Simulation summary

With PET-OMAD-S+D3(BJ) (machine-learned potential), we obtain for Ga₂InS₃ (C2/m, no. 12) a unit cell volume (24 atoms) of 510.9 Å³.
With DFT (r2SCAN), we obtain for Ag₃SiTe₄ (I4̄2m, no. 121) a unit cell volume (16 atoms) of 488.6 Å³.
With r2SCAN+rVV10, we obtain for Cs2Bi2SnS6 (C2/m) a volume of the unit cell of 677.2 Å³ and a number of atoms in the cell of 22.
Calculations on RbAgSb2S4 (C2) with hybrid DFT (HSE06) yield a unit cell volume of 510.8 Å³, a number of formula units Z of 2 and a volume per atom of 31.93 Å³.
Calculations on ZnHgS2 (P-4m2) with Stillinger-Weber (force field) yield a unit cell volume of 89.23 Å³ and a number of atoms in the cell of 4.
Calculations on SnMgCSe (R3m, no. 160) with DFT-PBEsol yield a volume of the conventional unit cell (hexagonal axes, Z = 3) of 259.3 Å³.
With GAM, we obtain for HgZnCd₄Se₆ (P1, no. 1) a unit-cell volume of 366.0 Å³, a number of formula units Z of 1 and a volume per atom of 30.50 Å³.
Calculations on Ga₂Os₂LaC (P4/mmm, no. 123) with DFT (r2SCAN) yield a unit cell volume of 96.97 Å³ and a number of formula units Z of 1.